DFT results

At the r2SCAN with HSE06 band edges level, substitutional K (KGe) in Ge (optimal growth conditions for forming the defect) (remark: further charges may be stable) shows a defect formation enthalpy with the Fermi energy at midgap of 3.82 eV.
At the r2SCAN+rVV10 with HSE06 band edges level, orthorhombic Y3TaO7(100) with a tetragonal CuGaS2(110) overlayer shows a valence band offset ΔEv (positive if lower in Y3TaO7) of 1.56 eV and a conduction band offset ΔEc (positive if lower in Y3TaO7) of -1.32 eV.